DFT results

Compound & Space group & Functional & Remark & B/G & Longitudinal speed of sound [km s⁻¹] & S-wave velocity V_S [km s⁻¹] & Average elastic wave velocity v_m [km s⁻¹] & T_D [K] & Glass limit of κ_lat [W m⁻¹ K⁻¹] \\
\hline
Y₄Se₃S₂ & C2/m & r²SCAN+rVV10 & metallic, and in good metals electrons carry most of the heat & 1.66 & 4.81 & 2.78 & 3.09 & 313 & 0.67 \\
C₃₀H₃₄Co₂N₄O₈ & P1̄ & r²SCAN+rVV10 & - & 2.49 & 4.10 & 2.10 & 2.35 & 338 & 1.1 \\
CoGa₄ & R3̄m & r²SCAN & metallic, and in good metals electrons carry most of the heat & 1.75 & 4.50 & 2.56 & 2.85 & 333 & 0.82 \\
Ni₅Sb₂ & C2/m & r²SCAN & metallic, and in good metals electrons carry most of the heat & 2.91 & 5.03 & 2.44 & 2.75 & 345 & 0.98 \\
YInSe3 & R3m & r²SCAN+rVV10 & - & 2.20 & 3.40 & 1.81 & 2.02 & 196 & 0.42 \\
Na₃VO₃S & R3c & r²SCAN & - & 2.17 & 4.95 & 2.64 & 2.95 & 350 & 0.90 \\
Ba2Mg12Si7 & P-6 & r²SCAN & - & 1.34 & 6.26 & 3.83 & 4.23 & 450 & 0.99 \\
Na4HgP2 & R-3m & r²SCAN+rVV10 & - & 1.98 & 3.73 & 2.05 & 2.28 & 230 & 0.50 \\
Y₅Fe₂Te₂ & Cmcm & r²SCAN+rVV10 & metallic, and in good metals electrons carry most of the heat & 1.67 & 4.36 & 2.52 & 2.79 & 283 & 0.61 \\
molybdenum iron boride (Mo₂FeB₂) & P4/mbm & r²SCAN & metallic, and in good metals electrons carry most of the heat & 1.54 & 7.95 & 4.69 & 5.19 & 706 & 2.0 \\
βII-lithium zinc orthosilicate & - & r²SCAN & - & 1.95 & 7.00 & 3.86 & 4.30 & 593 & 1.8 \\
La2TiPdAs2O2 & P-4m2 & r²SCAN & - & 2.16 & 4.61 & 2.47 & 2.76 & 306 & 0.74 \\
Sc3Pd2Pt & P4/mmm & r²SCAN & metallic, and in good metals electrons carry most of the heat & 3.08 & 4.71 & 2.24 & 2.52 & 287 & 0.75 \\
cerium(III) vanadate (CeVO₄) & I4₁/amd & r²SCAN+U & - & 3.05 & 5.86 & 2.80 & 3.15 & 382 & 1.1 \\
LaAu₂Sn & Fm3̄m & r²SCAN & metallic, and in good metals electrons carry most of the heat & 5.40 & 3.05 & 1.17 & 1.33 & 138 & 0.37 \\
Zr₃Ru₄In & R3̄m & r²SCAN & metallic, and in good metals electrons carry most of the heat & 2.17 & 5.68 & 3.03 & 3.39 & 392 & 0.99 \\
Ca2TiO(PO4)2 & Cc & r²SCAN & - & 2.55 & 6.87 & 3.48 & 3.91 & 517 & 1.5 \\
Ca₂ZrSnN₄ & P2/m & r²SCAN & - & 1.46 & 7.58 & 4.54 & 5.02 & 632 & 1.7 \\
Rb₂MnSiS₄ & Fddd & r²SCAN+rVV10 & - & 1.88 & 3.40 & 1.90 & 2.11 & 208 & 0.44 \\
Na2BeGeO4 & P21/c & r²SCAN & - & 1.75 & 6.52 & 3.71 & 4.13 & 546 & 1.5 \\
Sr₃CaPd & Cm & r²SCAN & metallic, and in good metals electrons carry most of the heat & 1.90 & 2.98 & 1.66 & 1.85 & 160 & 0.30 \\
Rh₃IrPt₄ & I4/mmm & r²SCAN & metallic, and in good metals electrons carry most of the heat & 2.43 & 4.94 & 2.55 & 2.85 & 348 & 0.94 \\
CoSnTeO6 & P-31c & r²SCAN+U & - & 2.23 & 5.95 & 3.15 & 3.52 & 463 & 1.3 \\
Ca3Si3O8(OH)2 & P-1 & r²SCAN & - & 1.76 & 7.04 & 4.00 & 4.45 & 585 & 1.6 \\